crystal & space group & functional & volume per atom [Å³/atom] \\
\hline
Sr4PbTe5 & I4/m & r2SCAN+rVV10 & 37 \\
Pt1 Se4 & P2₁/c & rev-vdW-DF2 & 22 \\
Ti6O7 & P-1 & r2SCAN meta-GGA & 10 \\
NaCu2AmF8 & I422 & r2SCAN+U & 13 \\